Calculated properties

With HSE06 with spin–orbit coupling, we obtain for the interface of Si0.78125Ge0.21875 with Si0.59375Ge0.3125Sn0.09375, coherently strained to (001)-oriented Ge a hole barrier from the first layer into the second of -0.092 eV, a calculated first layer's gap of 0.539 eV and a calculated second layer's gap of 0.751 eV.

With r²SCAN, we obtain for Cr1 Hf1 N3 Ti1 (P3m1) (remark: not the ground state; doubtful: it includes the strain energy of another functional's geometry) an energy of formation of -1.54 eV/atom.

With r²SCAN, we obtain for K3 O9 U2 Y1 (P-3m1) a mean Bader charge (K) of 0.86 e, a mean Bader charge (Y) of 2.26 e, a mean Bader charge (U) of 2.98 e and a mean Bader charge (O) of -1.20 e.

Calculations on Ag11 Sr3 (Immm) with r²SCAN yield a bulk modulus of 60 GPa.

With r²SCAN, we obtain for C2 Ca1 Fe1 Ir1 (Cm) a volume of 13.5 Å³/atom.

With r²SCAN, we obtain for NdAlO3 (R-3c) (at 300 K) a median free path (heat carriers) of 4.9 nm, a median speed (heat carriers) of 3.4 km/s and a median lifetime (heat carriers) of 2.1 ps.

With HSE06, we obtain for Cr2 O8 Rb1 Sn1 (C2/m) a calculated band gap of 0.00 eV.

Calculations on Cl on Se's site next to interstitial H in zinc-blende ZnSe (F-43m) with r²SCAN (remark: Cl_Se–H_i(+2) is lower with its parts further apart) yield a transition level above valence band (+2/0) of 0.55 eV.